{"compound": "Hf18MgLi5N24", "space_group": "No. 164", "method": "DFT-PBEsol", "unit-cell volume [Å³]": 524.6, "number of formula units Z": 1}
{"compound": "Pt6Mg5Sb", "space_group": "No. 71", "method": "DFT-r2SCAN", "conventional cell volume (Z = 2) [Å³]": 383.3}
{"compound": "NaRbO", "space_group": "No. 129", "method": "DFT-r2SCAN", "volume of the unit cell [Å³]": 106.6, "number of formula units Z": 2}
{"compound": "Ga4P3N", "space_group": "P-43m", "method": "SevenNet-l3i5 (machine-learned potential)", "unit-cell volume (8 atoms) [Å³]": 145.1}
{"compound": "Rh2Ni2La3Ge4", "space_group": "No. 71", "method": "DFT-r2SCAN", "volume of the unit cell [Å³]": 437.1, "number of formula units Z": 2}
{"compound": "Zr3Sn", "space_group": "Cmcm", "method": "DFT-r2SCAN", "volume of the conventional unit cell (16 atoms) [Å³]": 356.7}
{"compound": "Ba2O", "space_group": "No. 129", "method": "DFT-r2SCAN", "unit cell volume (Z = 2) [Å³]": 250.4, "volume per atom [Å³]": 41.73}
{"compound": "PtScP", "space_group": "No. 216", "method": "MACE-MPA-0 (machine-learned potential)", "volume of the unit cell (12 atoms) [Å³]": 214.1}
{"compound": "ZnYPO", "space_group": "No. 166", "method": "DFT-r2SCAN", "cell volume V (hexagonal axes, 24 atoms) [Å³]": 394.1}
{"compound": "FeThB4", "space_group": "No. 55", "method": "DFT-r2SCAN", "unit cell volume [Å³]": 256.8, "number of atoms in the cell": 24}
{"compound": "SnZnPb2S4", "space_group": "No. 25", "method": "DFT-r2SCAN", "unit cell volume [Å³]": 193.8, "number of formula units Z": 1}
{"compound": "ordered GaAlTe0.5Se2.5", "space_group": "No. 8", "method": "DFT (LDA)", "unit cell volume (20 atoms) [Å³]": 459.8}